Computed values

- Ba3TaSe6 (space group C2/m, #12): r2SCAN cell volume V (20 atoms) 644.4 Å³, volume per atom 32.22 Å³
- GaAlNAs (space group R3m, #160): PET-MAD-S 1.6 (machine-learned potential) cell volume V (hexagonal axes) 192.4 Å³, number of formula units Z 3
- AgCu4NiSn2 (space group R3m, #160): PET-OMat-S (machine-learned potential) unit cell volume (hexagonal axes) 361.3 Å³, number of atoms in the cell 24, volume per atom 15.05 Å³
- CuInSSe (space group P3m1, #156): PBEsol cell volume V 90.42 Å³, number of atoms in the cell 4